Calculated properties

Within HSE06, the magnesium cadmium selenide MgCd2Se3 (space group Imm2) is found to have a unit cell volume (Z = 2) of 336.4 Å³ and a volume per atom of 28.03 Å³.
the La-Cd compound LaCd3 (space group P63/mmc) was studied in PBEsol, where its unit cell volume equals 199.1 Å³ and its number of formula units Z equals 2.
Within r2SCAN, the strontium iridium boride SrIr4B4 (space group I4/m) is found to have a unit cell volume (Z = 2) of 236.9 Å³.
SnGe2S4O2 (space group P1) was studied in PBE, where its unit cell volume equals 205.4 Å³ and its number of formula units Z equals 1.